Computed values

Within r²SCAN+rVV10, RbPoS3 (space group P-1) is found to have a unit cell volume of 293.8 Å³, a number of formula units Z of 2 and a volume per atom of 29.38 Å³.
Within PBEsol, Cs2Tl2I3Cl3 (space group R3m) is found to have a unit cell volume (hexagonal axes) of 1197 Å³ and a number of formula units Z of 3.
BaPdGa (space group P-6m2) was studied in HSE06, where its volume of the unit cell (Z = 1) equals 82.90 Å³.
zinc aluminum telluride (ZnAl2Te4) (space group Fd-3m) was studied in LDA, where its cell volume (Z = 8) equals 1461 Å³.
Within PBEsol, ScAuAg (space group I4mm) is found to have a cell volume V of 107.3 Å³, a number of atoms in the cell of 6 and a volume per atom of 17.89 Å³.
sodium selenide (Na2Se) (space group Pn-3m) was studied in TM, where its unit cell volume equals 240.9 Å³ and its number of atoms in the cell equals 6.
Within r²SCAN0, SrHI3O9 (space group P21/c) is found to have a unit cell volume of 828.8 Å³ and a number of atoms in the cell of 56.
Within PBEsol, Ti6Rh2Mn3Co (space group I4mm) is found to have a cell volume V (Z = 2) of 316.5 Å³.
PbSiCSn (space group R3m) was studied in AM05, where its cell volume (hexagonal axes) equals 259.4 Å³ and its number of formula units Z equals 3.
ZrNiPb half-Heusler was studied in r²SCAN+rVV10, where its unit cell volume (12 atoms) equals 235.2 Å³.
zinc silicon arsenide (ZnSiAs2) (space group P-42c) was studied in HSE06, where its cell volume V (Z = 4) equals 346.2 Å³.
Within r2SCAN, CuAmOSe (space group P4/nmm) is found to have a conventional cell volume (Z = 2) of 137.4 Å³.
Within r2SCAN, Hf2Mo2N (space group P4/nmm) is found to have a conventional cell volume of 453.3 Å³ and a number of atoms in the cell of 30.
HgZnSnSe3S (space group P1) was studied in PET-OMAD-S (machine-learned potential), where its cell volume (7 atoms) equals 182.0 Å³.
Within PET-OMATPES (a learned potential that was trained on r²SCAN), at its own relaxed structure and not DFT's, europium(II) oxide (EuO) (space group Fm-3m) is found to have a cell volume V (8 atoms) of 127.5 Å³.
LiMgZnAlTe4 (space group I-4) was studied in r²SCAN+rVV10, where its cell volume (Z = 2) equals 482.1 Å³ and its volume per atom equals 30.13 Å³.